{"formula": "Y6N5", "sg": "C2/m", "xc": "r2SCAN", "ε2^inter(0.5 eV)": 11, "ε2^inter(0.75 eV)": 9.9, "ε2^inter(1 eV)": 7.8, "ε2^inter(1.25 eV)": 6.1, "ε2^inter(1.5 eV)": 4.5, "ε2^inter(2 eV)": 3.2}
{"formula": "Ru5Hf2B2As", "sg": "P4/mbm, tetragonal", "xc": "r2SCAN", "ε2^inter(0.5 eV)": 23, "ε2^inter(0.75 eV)": 15, "ε2^inter(1 eV)": 13, "ε2^inter(1.25 eV)": 11, "ε2^inter(1.5 eV)": 14, "ε2^inter(2 eV)": 22}